Simulation summary

cesium scandium sulfide (CsScS2) (space group P6_3/mmc) by DFT-PBEsol => static εr 15
iron molybdenum sulfide (FeMo2S4) (space group C2/c) by r²SCAN and HSE06 => static εr 18
Ba3GeS5 (space group Pnma) by r²SCAN and r²SCAN+rVV10 => static εr 13
silver copper gallium fluoride (AgCuGaF6) (space group C2/c) by r²SCAN and HSE06 => static εr 6
Ca2O7SY4 (space group R3m), in the Ca2In4SO7 lattice by r²SCAN+D3(BJ)-ATM => static εr 13
GeO5SnSr (space group C2/c) by r²SCANh => static εr 11
rubidium beryllium fluoride (RbBe2F5) (space group C2), shear strain of +2.25% between the [001] and [010] directions by DFT (r2SCAN) => static εr 5
AgCuIn2Te4 (space group I-4) by r²SCAN and r²SCAN+rVV10 => static εr 13
CsPbRbS4Zn2 (space group Cm) by DFT (r2SCAN) => static εr 17
Ga2S3Sb2Se2Te (space group P1) by DFT-PBEsol => static εr 18
intermetallic ZrAuIn (space group F-43m) by DFT (r2SCAN) => static εr 24
Cu2TeS3 (space group Cc) by DFT (r2SCAN) => static εr 15